At the SOGGA level, ordered Ag3In0.5Al0.5 (space group R-3) (remark: doubtful: it includes the strain energy of another functional's geometry) shows a heat of formation of -0.01 eV/atom.